Computed values

* Sc7Hg4B12 (space group R-3m): DFT-r2SCAN magnetic moment 0.00 μB/formula unit
* orthorhombic NaLa3In2Se8 (space group Cmc21): DFT-r2SCAN magnetic moment 0.00 μB/formula unit
* hexagonal Ti3FeAl3Si2 (space group P-62m): DFT-r2SCAN magnetic moment 0.00 μB/formula unit
* CuPt2O3 (space group P2/m): DFT-r2SCAN (remark: the magnetic order is undecided) magnetic moment 0.63 μB/formula unit
* hexagonal CaNd3Sc4Te8 (space group P63mc): DFT-r2SCAN (remark: 4f moments left out) magnetic moment 0.00 μB/formula unit
* monoclinic ZnMnAs2O7 (space group P21/c): r2SCAN+U magnetic moment 0.00 μB/formula unit
* cubic NaAcTe2 (space group Fm-3m): DFT-PBE magnetic moment 0.00 μB/formula unit
* rhombohedral CaSnTe2 (space group R-3m): r2SCAN+rVV10 magnetic moment 0.00 μB/formula unit
* monoclinic YV6W (space group P21/m): DFT-r2SCAN magnetic moment 0.00 μB/formula unit
* orthorhombic SrMn3O4 (space group Pmn21): r2SCAN+U magnetic moment 5.00 μB/formula unit
* orthorhombic TlCuTe (space group Pnma): DFT-r2SCAN magnetic moment 0.00 μB/formula unit
* rhombohedral Fe4CoAl2 (space group R-3m): v2-sregTM magnetic moment 8.45 μB/formula unit
* orthorhombic NiGaS2 (space group I212121): r2SCAN+rVV10 magnetic moment 1.0 μB/formula unit
* orthorhombic TiTaIrPtSi2 (space group Pmm2): DFT-HSE06 magnetic moment 0.00 μB/formula unit
* tetragonal CeZr7O16 (space group I-4m2): DFT-r2SCAN magnetic moment 0.00 μB/formula unit
* La(OH)3·H2O (space group P1): r2SCAN+D4 magnetic moment 0.00 μB/formula unit